Simulation summary

Ba(OH)I (P213); r2SCAN; atomic volume: 24.5 Å^3/atom